Computed values

Cu2InAlTe2Se2 (space group C2) / HSE06 with spin-orbit coupling where it matters, at 300 K / hole density-of-states effective mass (HSE06) 0.40 m₀